BiIn$_{2}$Se$_{4}$ (space group Imma), at T = 300 K
functional: r²SCAN+rVV10
remark: metallic, and in good metals electrons carry most of the heat; the lattice part leaves out scattering by electrons, so may be too high
phonon thermal conductivity along the a axis: 0.75 W m-1 K-1
phonon thermal conductivity along b: 0.79 W m-1 K-1
c-axis lattice thermal conductivity: 0.69 W m-1 K-1

Cu$_{2}$CdSiSe$_{4}$ (space group I$\bar{4}$2m), at T = 300 K
functional: r2SCAN meta-GGA
lattice thermal conductivity (k$_{L}$): 3.4 W m-1 K-1
phonon thermal conductivity of the isotopically pure crystal: 3.4 W m-1 K-1
κ$_{L}$ at 100 nm grain size: 1.6 W m-1 K-1
thermal diffusivity due to phonons: 1.9 mm²/s
isochoric heat capacity Cv: 1.73 MJ/(m³ K)
anharmonic phonon linewidth as a percentage of phonon frequency (weighted by heat capacity): 3.7

Ag2SnSiTe4 (space group Fmm2), at 300 K
functional: r²SCAN+rVV10
lattice thermal conductivity (k$_{L}$): 0.53 W m-1 K-1
phonon thermal conductivity of the isotopically pure crystal: 0.53 W m-1 K-1
κ$_{L}$ at 100 nm grain size: 0.46 W m-1 K-1
thermal diffusivity due to phonons: 0.41 mm²/s
isochoric heat capacity Cv: 1.28 MJ/(m³ K)
anharmonic phonon linewidth as a percentage of phonon frequency (weighted by heat capacity): 6.4

ScIn(AsO$_{4}$)$_{2}$ (space group I$\bar{4}$m2), at T = 600 K
functional: r2SCAN meta-GGA
phonon thermal conductivity along the a axis: 3.3 W m-1 K-1
phonon thermal conductivity along b: 3.3 W m-1 K-1
c-axis lattice thermal conductivity: 3.9 W m-1 K-1

Cu$_{2}$MgCr$_{4}$S$_{8}$ (space group R$\bar{3}$m), at T = 300 K
functional: r2SCAN meta-GGA
phonon thermal conductivity along the a axis: 2.7 W m-1 K-1
phonon thermal conductivity along b: 2.7 W m-1 K-1
c-axis lattice thermal conductivity: 3.0 W m-1 K-1

15R-SiC (space group R3m), at 600 K
functional: r2SCAN meta-GGA
phonon thermal conductivity along the a axis: 150 W m-1 K-1
phonon thermal conductivity along b: 150 W m-1 K-1
c-axis lattice thermal conductivity: 120 W m-1 K-1

chalcopyrite CdSiAs2 (space group I-42d), at 600 K
functional: r2SCAN meta-GGA
lattice thermal conductivity (k$_{L}$): 3.4 W m-1 K-1
phonon thermal conductivity of the isotopically pure crystal: 3.4 W m-1 K-1
κ$_{L}$ at 100 nm grain size: 1.8 W m-1 K-1
thermal diffusivity due to phonons: 2.0 mm²/s
isochoric heat capacity Cv: 1.69 MJ/(m³ K)
anharmonic phonon linewidth as a percentage of phonon frequency (weighted by heat capacity): 2.3

RbBe2PH2 (space group Cmcm), at 600 K
functional: r2SCAN meta-GGA
lattice thermal conductivity (k$_{L}$): 2.6 W m-1 K-1
phonon thermal conductivity of the isotopically pure crystal: 2.6 W m-1 K-1
κ$_{L}$ at 100 nm grain size: 2.3 W m-1 K-1
thermal diffusivity due to phonons: 1.3 mm²/s
isochoric heat capacity Cv: 2.06 MJ/(m³ K)
anharmonic phonon linewidth as a percentage of phonon frequency (weighted by heat capacity): 6.3

InAl$_{2}$As$_{3}$ (space group Cc), at T = 600 K
functional: r²SCAN+rVV10
lattice thermal conductivity (k$_{L}$): 8.9 W m-1 K-1
phonon thermal conductivity of the isotopically pure crystal: 8.9 W m-1 K-1
κ$_{L}$ at 100 nm grain size: 4.0 W m-1 K-1
thermal diffusivity due to phonons: 5.4 mm²/s
isochoric heat capacity Cv: 1.66 MJ/(m³ K)
anharmonic phonon linewidth as a percentage of phonon frequency (weighted by heat capacity): 0.98

CaZnP (space group C2/m), at 300 K
functional: r2SCAN meta-GGA
phonon thermal conductivity along the a axis: 6.3 W m-1 K-1
phonon thermal conductivity along b: 5.0 W m-1 K-1
c-axis lattice thermal conductivity: 4.2 W m-1 K-1

tetragonal lanthanum oxide fluoride, at T = 300 K
functional: r2SCAN meta-GGA
phonon thermal conductivity along the a axis: 8.4 W m-1 K-1
phonon thermal conductivity along b: 8.4 W m-1 K-1
c-axis lattice thermal conductivity: 4.8 W m-1 K-1

CrSnO$_{4}$ (space group P2$_{1}$/c), at T = 600 K
functional: r²SCAN+U
lattice thermal conductivity (k$_{L}$): 7.2 W m-1 K-1
phonon thermal conductivity of the isotopically pure crystal: 7.3 W m-1 K-1
κ$_{L}$ at 100 nm grain size: 5.4 W m-1 K-1
thermal diffusivity due to phonons: 2.1 mm²/s
isochoric heat capacity Cv: 3.53 MJ/(m³ K)
anharmonic phonon linewidth as a percentage of phonon frequency (weighted by heat capacity): 2.9

Sr3MgGeN4 (space group Pnna), at 600 K
functional: r2SCAN meta-GGA
phonon thermal conductivity along the a axis: 2.1 W m-1 K-1
phonon thermal conductivity along b: 2.3 W m-1 K-1
c-axis lattice thermal conductivity: 1.7 W m-1 K-1

YPSe$_{3}$S (space group P$\bar{1}$), at T = 300 K
functional: r²SCAN+rVV10
lattice thermal conductivity (k$_{L}$): 1.8 W m-1 K-1
phonon thermal conductivity of the isotopically pure crystal: 1.9 W m-1 K-1
κ$_{L}$ at 100 nm grain size: 1.3 W m-1 K-1
thermal diffusivity due to phonons: 1.3 mm²/s
isochoric heat capacity Cv: 1.45 MJ/(m³ K)
anharmonic phonon linewidth as a percentage of phonon frequency (weighted by heat capacity): 1.5

LiCaN (space group Pnma), at T = 600 K
functional: r2SCAN meta-GGA
phonon thermal conductivity along the a axis: 4.0 W m-1 K-1
phonon thermal conductivity along b: 5.8 W m-1 K-1
c-axis lattice thermal conductivity: 3.4 W m-1 K-1

columbite-type nickel(II) niobate, at T = 300 K
functional: r²SCAN+U
lattice thermal conductivity (k$_{L}$): 6.6 W m-1 K-1
phonon thermal conductivity of the isotopically pure crystal: 6.7 W m-1 K-1
κ$_{L}$ at 100 nm grain size: 4.5 W m-1 K-1
thermal diffusivity due to phonons: 2.4 mm²/s
isochoric heat capacity Cv: 2.77 MJ/(m³ K)
anharmonic phonon linewidth as a percentage of phonon frequency (weighted by heat capacity): 1.8

FeBAs$_{2}$O$_{6}$ (space group C2/c), at T = 300 K
functional: r²SCAN+U+rVV10
lattice thermal conductivity (k$_{L}$): 3.3 W m-1 K-1
phonon thermal conductivity of the isotopically pure crystal: 3.3 W m-1 K-1
κ$_{L}$ at 100 nm grain size: 2.7 W m-1 K-1
thermal diffusivity due to phonons: 1.4 mm²/s
isochoric heat capacity Cv: 2.26 MJ/(m³ K)
anharmonic phonon linewidth as a percentage of phonon frequency (weighted by heat capacity): 2.3

DyAsO4 (space group I41/amd), at 600 K
functional: r2SCAN meta-GGA
phonon thermal conductivity along the a axis: 5.0 W m-1 K-1
phonon thermal conductivity along b: 5.0 W m-1 K-1
c-axis lattice thermal conductivity: 6.3 W m-1 K-1

Ba$_{3}$In$_{2}$MoO$_{9}$ (space group Immm), at T = 300 K
functional: r2SCAN meta-GGA
phonon thermal conductivity along the a axis: 2.4 W m-1 K-1
phonon thermal conductivity along b: 2.6 W m-1 K-1
c-axis lattice thermal conductivity: 2.2 W m-1 K-1

AgInSiS$_{4}$ (space group I$\bar{4}$), at T = 300 K
functional: r2SCAN meta-GGA
phonon thermal conductivity along the a axis: 1.9 W m-1 K-1
phonon thermal conductivity along b: 1.9 W m-1 K-1
c-axis lattice thermal conductivity: 1.9 W m-1 K-1

coulsellite (Na$_{3}$CaMg$_{3}$AlF$_{14}$), at T = 300 K
functional: r2SCAN meta-GGA
phonon thermal conductivity along the a axis: 2.0 W m-1 K-1
phonon thermal conductivity along b: 2.0 W m-1 K-1
c-axis lattice thermal conductivity: 2.3 W m-1 K-1

CaMgSe2 (space group R-3m), at 600 K
functional: r2SCAN meta-GGA
phonon thermal conductivity along the a axis: 2.5 W m-1 K-1
phonon thermal conductivity along b: 2.5 W m-1 K-1
c-axis lattice thermal conductivity: 3.0 W m-1 K-1

Mg$_{2}$Sn$_{2}$As$_{3}$P (space group C2), at T = 600 K
functional: r²SCAN+rVV10
phonon thermal conductivity along the a axis: 5.7 W m-1 K-1
phonon thermal conductivity along b: 5.2 W m-1 K-1
c-axis lattice thermal conductivity: 5.1 W m-1 K-1

B20 osmium monosilicide, at T = 600 K
functional: r2SCAN meta-GGA
lattice thermal conductivity (k$_{L}$): 7.9 W m-1 K-1
phonon thermal conductivity of the isotopically pure crystal: 8.0 W m-1 K-1
κ$_{L}$ at 100 nm grain size: 5.9 W m-1 K-1
thermal diffusivity due to phonons: 2.7 mm²/s
isochoric heat capacity Cv: 2.96 MJ/(m³ K)
anharmonic phonon linewidth as a percentage of phonon frequency (weighted by heat capacity): 1.1

Rb$_{2}$K$_{2}$BeAs$_{2}$ (space group R$\bar{3}$m), at T = 300 K
functional: r²SCAN+rVV10
phonon thermal conductivity along the a axis: 1.1 W m-1 K-1
phonon thermal conductivity along b: 1.1 W m-1 K-1
c-axis lattice thermal conductivity: 1.0 W m-1 K-1

cadmium(II) sulfide (space group P4$_{2}$/mnm), at T = 300 K
functional: r²SCAN+rVV10
phonon thermal conductivity along the a axis: 4.0 W m-1 K-1
phonon thermal conductivity along b: 4.0 W m-1 K-1
c-axis lattice thermal conductivity: 5.4 W m-1 K-1
lab value: CdS (P63mc): thermal conductivity = 20 W/(m K) (along c, 300 K); CdS (greenockite, P63mc): thermal conductivity = 14 W/(m K) (in the basal plane)

chalcopyrite-type LiPN$_{2}$, at T = 600 K
functional: r2SCAN meta-GGA
lattice thermal conductivity (k$_{L}$): 19 W m-1 K-1
phonon thermal conductivity of the isotopically pure crystal: 19 W m-1 K-1
κ$_{L}$ at 100 nm grain size: 13 W m-1 K-1
thermal diffusivity due to phonons: 5.0 mm²/s
isochoric heat capacity Cv: 3.74 MJ/(m³ K)
anharmonic phonon linewidth as a percentage of phonon frequency (weighted by heat capacity): 1.3

FeInTeO$_{6}$ (space group P4$_{2}$nm), at T = 600 K
functional: r²SCAN+U
phonon thermal conductivity along the a axis: 6.5 W m-1 K-1
phonon thermal conductivity along b: 6.5 W m-1 K-1
c-axis lattice thermal conductivity: 6.7 W m-1 K-1

Cu$_{3}$MnSe$_{2}$S$_{2}$ (space group C2), at T = 300 K
functional: r2SCAN meta-GGA
remark: metallic, and in good metals electrons carry most of the heat; the lattice part leaves out scattering by electrons, so may be too high
lattice thermal conductivity (k$_{L}$): 3.8 W m-1 K-1
phonon thermal conductivity of the isotopically pure crystal: 3.8 W m-1 K-1
κ$_{L}$ at 100 nm grain size: 2.2 W m-1 K-1
thermal diffusivity due to phonons: 1.9 mm²/s
isochoric heat capacity Cv: 2.00 MJ/(m³ K)
anharmonic phonon linewidth as a percentage of phonon frequency (weighted by heat capacity): 2.7

Ba$_{2}$SeF$_{2}$ (space group I4/mmm), at T = 300 K
functional: r²SCAN+rVV10
phonon thermal conductivity along the a axis: 4.9 W m-1 K-1
phonon thermal conductivity along b: 4.9 W m-1 K-1
c-axis lattice thermal conductivity: 2.6 W m-1 K-1

AlCrSnO6 (space group P42nm), at 300 K
functional: r²SCAN+U
phonon thermal conductivity along the a axis: 9.7 W m-1 K-1
phonon thermal conductivity along b: 9.7 W m-1 K-1
c-axis lattice thermal conductivity: 11 W m-1 K-1

Li$_{2}$ThP$_{2}$ (space group P$\bar{3}$m1), at T = 300 K
functional: r2SCAN meta-GGA
phonon thermal conductivity along the a axis: 8.6 W m-1 K-1
phonon thermal conductivity along b: 8.6 W m-1 K-1
c-axis lattice thermal conductivity: 5.3 W m-1 K-1